Simulation summary

r²SCAN+rVV10 gives AlSiTe₃ in P-31m, #162 a unit cell volume (10 atoms) of 292.6 Å³. GFN1-xTB (tight binding) gives W2SSe3 in P3m1 a unit cell volume of 109.9 Å³ and a number of atoms in the cell of 6. DFT-r2SCAN gives ThAuN in I4₁/amd, #141 a unit cell volume of 513.4 Å³, a number of formula units Z of 8 and a volume per atom of 21.39 Å³. BLYP predicts that FeBiBa₂S₅ in Pnma, #62 has a unit cell volume of 1064 Å³ and a number of formula units Z of 4. r²SCAN+rVV10 predicts that Al₃BeZr₆C₈ in Pm, #6 has a unit cell volume of 216.4 Å³, a number of formula units Z of 1 and a volume per atom of 12.02 Å³. DFT-r2SCAN predicts that SnIr₃Li₄C in R3, #146 has a unit cell volume (hexagonal axes, 27 atoms) of 371.8 Å³. PET-OMat-S (machine-learned potential) gives NbWC₂ in Amm2, #38 a unit cell volume (Z = 4) of 178.2 Å³ and a volume per atom of 11.13 Å³. DFT-PBEsol gives NbTi₂C₃ in Pnma, #62 a unit cell volume (24 atoms) of 247.2 Å³ and a volume per atom of 10.30 Å³. DFT-PBEsol gives NaZnGa2 in Cmcm a unit cell volume of 292.1 Å³ and a number of formula units Z of 4. DFT-HSE06 gives Pb₇O₇BBr₃ in C2/c, #15 a unit cell volume (144 atoms) of 3174 Å³. DFT-r2SCAN gives CaTi2Pt3 in P4/mmm a unit cell volume (Z = 1) of 106.7 Å³. DFT-r2SCAN gives GaHg₆Li₅ in Cmmm, #65 a unit cell volume (24 atoms) of 440.6 Å³ and a volume per atom of 18.36 Å³. TPSS predicts that AlIn₅P₂As₄ in Cm, #8 has a unit cell volume of 649.9 Å³ and a number of formula units Z of 2. DFT-PBEsol predicts that Co₂CuAs₂O₈ in P-1, #2 has a unit cell volume (13 atoms) of 155.9 Å³. DFT-PBEsol gives ZnCdSe₂ in R3m, #160 a unit cell volume (hexagonal axes) of 302.3 Å³ and a number of formula units Z of 3. DFT-r2SCAN gives Sc₆Si₂TeSe₃ in C2, #5 a unit cell volume (24 atoms) of 512.5 Å³.